Simulation summary

r2SCAN meta-GGA gives Nb6FeCu (I4/mmm) a magnetic moment of 0.00 μB per atom.
r2SCAN+U predicts that Sr4Fe3InO12 (Im-3m) has a magnetic moment of 0.55 μB per atom.
v2-sregTM predicts that Ba2RuFeO6 (Fm-3m) has a magnetic moment of 0.77 μB per atom.
LDA+SOC gives NiAu (P4/nmm) (at a pressure of 8 GPa) a magnetic moment of 0.20 μB per atom.
r2SCAN meta-GGA predicts that Pd3Pt4In (I4/mmm) has a magnetic moment of 0.10 μB per atom.
r2SCAN meta-GGA gives YPdAg2 (I4/mmm) a magnetic moment of 0.00 μB per atom.
r2SCAN meta-GGA predicts that ScNb4Ru5 (P4/mmm) has a magnetic moment of 0.12 μB per atom.
r2SCAN meta-GGA predicts that MnAuGa (P-6m2) has a magnetic moment of 0.00 μB per atom.